Simulation summary

According to r²SCAN+rVV10, Al₂₃VTe₁₄S₂₂ (space group P1) (remark: the magnetic order is undecided) has a maximum local magnetic moment of 1.78 Bohr magnetons, a magnetization of 0.01 T and a FM stabilisation energy against the most favourable competing order of 0.0 meV per magnetic atom.